First-principles data

GaCo9Sc2 (P4/mmm)
functional: SCAN+rVV10
remark: another spin order may be lower
net moment: 12.01 μB/formula unit

Pt3Co2 (P4132)
functional: r²SCAN
net magnetic moment: 5.49 μB per formula unit

CaCoSi3 (Cmmm)
functional: r²SCAN
total spin moment per formula unit: 0.00 μB

Mo3KCs2F12 (R-3m)
functional: r2SCAN+U
total spin moment per formula unit: 3.00 μB